Task: estimate the vdW-DF2 result for Ge6SiSn3 (R3m).
Answer: unit-cell volume (hexagonal axes) 897.5 Å³ and number of formula units Z 3

Q: What does PBEsol give for CdSnSSe (P-6m2)?
A: The unit cell volume is 186.6 Å³ and the number of formula units Z is 2.

Task: estimate the PET-OMat-S (machine-learned potential) result for lithium niobite (LiNbO2) (R3m).
Answer: cell volume V (hexagonal axes) 119.4 Å³, number of formula units Z 3 and volume per atom 9.954 Å³

Task: estimate the r²SCAN result for BaY2Ni4Ga2 (C2/m).
Answer: conventional cell volume (18 atoms) 344.2 Å³

Q: What does TPSS give for zinc-blende AlAs (F-43m)?
A: The unit cell volume is 186.0 Å³ and the number of formula units Z is 4.

Task: estimate the r²SCAN result for AlMo (Cmmm).
Answer: cell volume V (Z = 2) 60.44 Å³

Q: What does r2SCAN+rVV10 give for cesium aluminum molybdate (CsAlMo2O8) (P-3m1)?
A: The unit cell volume (Z = 1) is 210.7 Å³ and the volume per atom is 17.56 Å³.

Q: What does r2SCAN+rVV10 give for FeGa2S4 (P-3m1)?
A: The cell volume V is 130.4 Å³, the number of formula units Z is 1 and the volume per atom is 18.63 Å³.

Task: estimate the PBE result for NaCl-type strontium selenide.
Answer: volume of the conventional unit cell 251.4 Å³ and number of atoms in the cell 8

Task: estimate the PBEsol result for AuBa2 (Fm-3m).
Answer: volume of the unit cell (12 atoms) 472.7 Å³

Task: estimate the LDA result for pyrite-type magnesium peroxide.
Answer: unit cell volume (Z = 4) 108.9 Å³

Task: estimate the PBE result for L12 Pd3Pt.
Answer: volume of the conventional unit cell (Z = 1) 61.29 Å³

Task: estimate the BEEF-vdW result for BaSi2 (P6/mmm).
Answer: cell volume V (3 atoms) 75.33 Å³ and volume per atom 25.11 Å³

Task: estimate the PET-OMat-S (machine-learned potential) result for GaN3Sc2 (I4/mmm).
Answer: cell volume V (Z = 2) 132.9 Å³ and volume per atom 11.07 Å³

Task: estimate the r²SCAN result for Cu3S5Ti2Tl (Cmcm).
Answer: cell volume 777.0 Å³, number of formula units Z 4 and volume per atom 17.66 Å³

Task: estimate the PET-OMat-S (machine-learned potential) result for Mn2Fe2Pd5PtNi6 (Fmmm).
Answer: unit-cell volume (64 atoms) 839.5 Å³

Q: What does PBEsol give for AlFeMn2 (Fm-3m) (remark: not the ground state)?
A: The cell volume V (16 atoms) is 194.0 Å³ and the volume per atom is 12.13 Å³.

Task: estimate the r²SCAN result for FePSc (Pnma).
Answer: unit cell volume 173.4 Å³, number of formula units Z 4 and volume per atom 14.45 Å³

Q: What does PET-OMat-S (machine-learned potential) give for ordered SrHg1.5Zn0.5Ga2 (P-4m2)?
A: The volume of the unit cell is 240.8 Å³ and the number of atoms in the cell is 10.

Q: What does r²SCAN give for GaSiSr (I41md)?
A: The cell volume (12 atoms) is 283.0 Å³.

Task: estimate the PBEsol result for InNi2Sb (Pmn21).
Answer: unit cell volume 128.4 Å³, number of formula units Z 2 and volume per atom 16.05 Å³

Task: estimate the r2SCAN+U result for Mg8O16V5 (P-1).
Answer: unit-cell volume 294.4 Å³ and number of atoms in the cell 29

Task: estimate the SevenNet-l3i5 (machine-learned potential) result for WMnB8 (P2/m).
Answer: cell volume V (Z = 1) 81.61 Å³ and volume per atom 8.161 Å³

Q: What does PBEsol give for PdAl2 (Fm-3m)?
A: The conventional cell volume (Z = 4) is 204.8 Å³.